* NbVNi12In2 (I4/mmm): PBEsol cell volume V (Z = 2) 380.0 Å³
* EuK2GeSe5 (P2_1/c): PBE0 cell volume V (Z = 4) 1079 Å³
* Mg2HgS3 (Cmc21): r²SCAN+rVV10 cell volume V 563.0 Å³, number of formula units Z 4
* InP (Pm-3m): r2SCAN cell volume V 40.19 Å³, number of atoms in the cell 2
* B2 MgAu (Pm-3m): r2SCAN cell volume V (2 atoms) 34.84 Å³
* CrY2BaN4 (Cmcm): r2SCAN cell volume V 492.2 Å³, number of formula units Z 4
* strontium hafnium oxide (R3m): LAK (remark: doubtful) cell volume V (hexagonal axes) 211.0 Å³, number of atoms in the cell 15
* InScAlN3 (P3m1): PBE cell volume V (6 atoms) 66.11 Å³
* La2HfRh4Pb3 (P-4m2): BEEF-vdW cell volume V (Z = 1) 235.5 Å³
* Heusler SnNi2Nb: PBEsol cell volume V (Z = 4) 229.1 Å³
* Co2Cu4K2S5 (I4/mmm): PBEsol cell volume V 432.9 Å³, number of formula units Z 2, volume per atom 16.65 Å³
* AlSc3N4 (Pm-3m): PET-OMAD-S (machine-learned potential) cell volume V 84.43 Å³, number of formula units Z 1
* ScAlN2 (P-4m2): PET-MAD-S 1.6 (machine-learned potential) cell volume V 49.46 Å³, number of formula units Z 1
* PdHg2 (P4/mmm): LDA cell volume V (3 atoms) 62.70 Å³
* La2HgO4 (C2/m): r2SCAN cell volume V (Z = 4) 495.3 Å³, volume per atom 17.69 Å³
* cubic Laves phase Ni2La: r2SCAN cell volume V 390.6 Å³, number of atoms in the cell 24
* HgMgSe2 (I-42d): LDA cell volume V 430.9 Å³, number of formula units Z 4
* Ga4ZnHgS8 (C2): PET-OMAD-S (machine-learned potential) cell volume V 587.2 Å³, number of atoms in the cell 28, volume per atom 20.97 Å³
* Hf4RbN5 (R-3m): r2SCAN cell volume V (hexagonal axes) 398.1 Å³, number of atoms in the cell 30
* potassium metaantimonate (Fd-3m): PBEsol cell volume V (80 atoms) 1152 Å³, volume per atom 14.40 Å³
* Al2InScO6 (Imm2): vdW-DF cell volume V 207.0 Å³, number of atoms in the cell 20
* GaIrMn4 (P2_1/m): r2SCAN cell volume V 168.5 Å³, number of atoms in the cell 12
* Ni6Co2MgCa3 (Pm): PBE cell volume V 180.6 Å³, number of atoms in the cell 12
* Ca3In3Si2TaO14 (P321): MACE-MPA-0 (machine-learned potential) cell volume V 326.7 Å³, number of atoms in the cell 23, volume per atom 14.20 Å³
* α-mercury(II) iodide (P4_2/nmc): PBE+D3(BJ) cell volume V 242.2 Å³, number of atoms in the cell 6
* CoV2O6 (P42/mnm): r2SCAN cell volume V 167.0 Å³, number of atoms in the cell 18
* Al2Au3Sr (P6/mmm): HSE06 cell volume V 122.3 Å³, number of atoms in the cell 6
* CoPt3 (R-3m): SevenNet-0 (machine-learned potential) cell volume V (hexagonal axes, 12 atoms) 176.1 Å³
* Rh2O3(II)-type indium sesquioxide: PBE cell volume V (Z = 4) 257.1 Å³
* SnAg2Se3 (Fdd2): PBEsol cell volume V (96 atoms) 2573 Å³, volume per atom 26.80 Å³
* C6H18BGaO (P2_1/c): HSE06+D3 cell volume V (108 atoms) 926.0 Å³, volume per atom 8.574 Å³
* CmTiO3Cl (C2/m): r2SCAN cell volume V 376.6 Å³, number of atoms in the cell 24, volume per atom 15.69 Å³